Calculated properties

According to HSE, tetragonal HgMoRu in I4mm, no. 107 has a cell volume (6 atoms) of 99.13 Å³.

At the r²SCAN level, trigonal MgN3ScZr in P3m1, no. 156 shows a unit cell volume (6 atoms) of 69.00 Å³.

According to rev-vdW-DF2, trigonal Hf2S2Se4Ta in P3m1, no. 156 has a unit-cell volume of 205.2 Å³, a number of atoms in the cell of 9 and a volume per atom of 22.80 Å³.

At the r²SCAN level, monoclinic InLiMg2Sb4 in Pc, no. 7 shows a volume of the conventional unit cell (Z = 2) of 460.0 Å³.

According to PET-MAD-S 1.6 (machine-learned potential), tetragonal GeTe2 in P41212, no. 92 has a unit cell volume (12 atoms) of 415.3 Å³.

At the r²SCAN level, SnGe4C in P21 shows a conventional cell volume of 240.0 Å³ and a number of formula units Z of 2.

At the r²SCAN level, TbNi2P in Pnma shows a unit cell volume of 231.5 Å³ and a number of atoms in the cell of 16.

According to r2SCAN+rVV10, Rb2TlPaTe4 in P2/m has a conventional cell volume (Z = 1) of 316.9 Å³.

According to r2SCAN+U, rhombohedral BiMn2O6Sc in R3, no. 146 has a conventional cell volume (hexagonal axes, Z = 3) of 351.3 Å³ and a volume per atom of 11.71 Å³.

According to r2SCAN+rVV10, orthorhombic AuClTe2 in Cmcm, no. 63 has a unit cell volume of 426.9 Å³ and a number of formula units Z of 4.

At the rigid-ion Morse (force field) level, BaSrZrSnO6 in P42/m (remark: doubtful) shows a unit cell volume (20 atoms) of 283.1 Å³ and a volume per atom of 14.15 Å³.

According to r²SCAN, tetragonal BBaOs in P4/nmm, no. 129 has a unit cell volume of 161.6 Å³ and a number of atoms in the cell of 6.

According to HSE, trigonal Ag2N2Ti in P-3m1, no. 164 has a cell volume V of 62.30 Å³ and a number of atoms in the cell of 5.

At the WC level, Ge3SSeTe in Cm shows a conventional cell volume (Z = 2) of 279.0 Å³.

According to r²SCAN, tetragonal NiPt2Ti in P4/mmm, no. 123 has a conventional cell volume (4 atoms) of 55.64 Å³.

According to r2SCAN+rVV10, Hg2TeF5 in Cm has a cell volume (96 atoms) of 1812 Å³ and a volume per atom of 18.88 Å³.

According to MACE-MPA-0 (machine-learned potential), orthorhombic Ge4Mn in Fmmm, no. 69 has a volume of the conventional unit cell (Z = 4) of 348.4 Å³.

At the r²SCAN level, LiAg2Ge in Fm-3m shows a cell volume (Z = 4) of 257.4 Å³.

At the GGA-PBE level, tetragonal AsNa in P4/mmm, no. 123 shows a volume of the unit cell (2 atoms) of 41.11 Å³.

According to GGA-PBEsol, TlIn3Ga4C6 in Pm has a cell volume of 212.4 Å³, a number of formula units Z of 1 and a volume per atom of 15.17 Å³.

According to r²SCAN, orthorhombic AsAu3Cs4 in Pmm2, no. 25 has a unit cell volume of 323.8 Å³ and a number of atoms in the cell of 8.

According to r2SCAN+U, monoclinic Mn7O20Sr7 in P2/m, no. 10 has a volume of the unit cell of 390.3 Å³ and a number of formula units Z of 1.

According to vdW-DF-cx, monoclinic ClCs3F5Rh in Cm, no. 8 has a unit cell volume (Z = 2) of 507.7 Å³.

According to HSE, trigonal AsGa4P2Sb in P3m1, no. 156 has a conventional cell volume (8 atoms) of 183.6 Å³.